According to EAM (force field), C16 Zr$_{2}$Ni [I4/mcm, no. 140] has a highest Gamma-point phonon wavenumber of the calculated cell of 262.8 cm^-1. At the PET-OMAD-S (machine-learned potential) level, Sn$_{2}$GeSi$_{2}$C [Cm, no. 8] shows a highest Gamma-point phonon wavenumber of the calculated cell of 765.1 cm^-1 and a ΔH$_{mix}$ relative to Ge$_{3}$Si$_{2}$C (Imm2) and Sn$_{3}$Si$_{2}$C (Imm2) of 81.39 meV per atom. At the r²SCAN level, SiSe$_{2}$ [I$\bar{4}$2d, no. 122] shows a highest Gamma-point phonon wavenumber of the calculated cell of 448.5 cm^-1. At the r²SCAN+D3(BJ)-ATM level, AlO [Imm2, no. 44] shows a highest Gamma-point phonon wavenumber of the calculated cell of 738.1 cm^-1. According to r²SCAN, Rb$_{2}$MnI$_{4}$ [I4/mmm, no. 139] (ε$_{biax}$ = -1.5% in the (001) plane) has a highest Gamma-point phonon wavenumber of the calculated cell of 161.7 cm^-1, a maximum spin magnetic moment on a single atom of 4.552 μB, a strain-induced change in total energy of 1.690 meV per atom and a mean biaxial stress (tension positive) of -0.433 GPa. According to SevenNet-l3i5 (machine-learned potential), Y$_{3}$Au$_{3}$Ag$_{3}$InGa$_{2}$ [Imm2, no. 44] has a highest Gamma-point phonon wavenumber of the calculated cell of 167.2 cm^-1. At the r²SCAN level, ZrRu2Ge [Fm-3m] shows a highest Gamma-point phonon wavenumber of the calculated cell of 256.4 cm^-1. At the GGA-PBEsol level, GaAs [P4$_{2}$/mnm, no. 136] shows a highest Gamma-point phonon wavenumber of the calculated cell of 279.5 cm^-1. At the GGA-PBEsol level, BaSnO$_{3}$ [Cmcm, no. 63] shows a highest Gamma-point phonon wavenumber of the calculated cell of 626.6 cm^-1. According to HSE, alpha-WO$_{3}$ [P4/nmm, no. 129] (ε$_{biax}$ = -2.4% in the (100) plane) has a highest Gamma-point phonon wavenumber of the calculated cell of 1098 cm^-1, a strain-induced change in total energy of 12.57 meV per atom and a mean biaxial stress (tension positive) of -6.333 GPa. According to HISS, AgSn$_{2}$ [I4/mcm, no. 140] (remark: doubtful: differences from other cells or methods may come from unequal k-meshes, smearings or other settings) has a highest Gamma-point phonon wavenumber of the calculated cell of 148.9 cm^-1. According to r²SCAN, Ni$_{4}$In$_{7}$Sn [P$\bar{4}$3m, no. 215] has a highest Gamma-point phonon wavenumber of the calculated cell of 194.7 cm^-1. At the MACE-MPA-0 (machine-learned potential) level, VTaO$_{4}$ [I4$_{1}$md, no. 109] shows a highest Gamma-point phonon wavenumber of the calculated cell of 815.7 cm^-1. According to r²SCAN+D3(BJ), Bi4Te4SO [P2/m] has a highest Gamma-point phonon wavenumber of the calculated cell of 221.6 cm^-1. At the GGA-PBEsol level, ZrRuCo2C [P4/mmm] shows a highest Gamma-point phonon wavenumber of the calculated cell of 793.6 cm^-1. According to r²SCAN, In$_{3}$GaS$_{4}$Te$_{2}$ [Cm, no. 8] has a highest Gamma-point phonon wavenumber of the calculated cell of 357.2 cm^-1 and a ΔH$_{mix}$ relative to Ga$_{2}$S$_{2}$Te (I41md) and In$_{2}$S$_{2}$Te (I41md) of 0.255 meV per atom. At the r²SCAN level, MnSnBr$_{6}$ [R$\bar{3}$, no. 148] shows a highest Gamma-point phonon wavenumber of the calculated cell of 216.0 cm^-1 and a maximum spin magnetic moment on a single atom of 4.562 μB. At the PET-MAD-S 1.6+D3(BJ) (machine-learned potential) level, MoWS2Se2 [Cm] shows a highest Gamma-point phonon wavenumber of the calculated cell of 410.5 cm^-1 and a ΔH$_{mix}$ relative to MoSSe (Cm) and WSSe (Cm) of -0.429 meV per atom. At the r²SCAN+D3(BJ) level, ordered VI$_{0.75}$Br$_{1.25}$ [Cm, no. 8] (remark: not the ground state) shows a highest Gamma-point phonon wavenumber of the calculated cell of 241.6 cm^-1, a maximum spin magnetic moment on a single atom of 2.731 μB and a ΔH$_{mix}$ relative to VI$_{2}$ (P$\bar{3}$m1) and VBr$_{2}$ (P$\bar{3}$m1) of 12.17 meV per atom. At the HSE level, MgAlGaSnAs$_{4}$ [I$\bar{4}$, no. 82] shows a highest Gamma-point phonon wavenumber of the calculated cell of 337.6 cm^-1 and a ΔH$_{mix}$ relative to MgGa$_{2}$SnAs$_{4}$ (I$\bar{4}$2m) and MgAl$_{2}$SnAs$_{4}$ (I$\bar{4}$2m) of 1.051 meV per atom. At the HSE level, AlInNb2O8 [P2] shows a highest Gamma-point phonon wavenumber of the calculated cell of 838.7 cm^-1 and a ΔH$_{mix}$ relative to InNbO$_{4}$ (P2/c) and AlNbO$_{4}$ (P2/c) of 31.42 meV per atom.